r²SCAN gives K₄Au₂O [I4/mmm, tetragonal] a mean linear thermal expansion at 300 K in the full quasi-harmonic approximation by r2SCAN of 37.5 10⁻⁶/K, a share of the other modes' expansion at 300 K that stiffening modes cancel, by r2SCAN of 1 % and an adiabatic warming under pressure at 300 K by r2SCAN of 22.2 K/GPa. r²SCAN gives anti-K2NiF4-type K₄OBr₂ a mean linear thermal expansion at 300 K in the full quasi-harmonic approximation by r2SCAN of 51.4 10⁻⁶/K, a share of the other modes' expansion at 300 K that stiffening modes cancel, by r2SCAN of 0.0 % and an adiabatic warming under pressure at 300 K by r2SCAN of 26.4 K/GPa. r²SCAN, fully quasi-harmonic predicts that InS [Pnnm] has a mean linear thermal expansion at 300 K in the full quasi-harmonic approximation by r2SCAN of 7.3 10⁻⁶/K. r²SCAN, fully quasi-harmonic gives matlockite-type SrClF [P4/nmm] a mean linear thermal expansion at 300 K in the full quasi-harmonic approximation by r2SCAN of 24.5 10⁻⁶/K.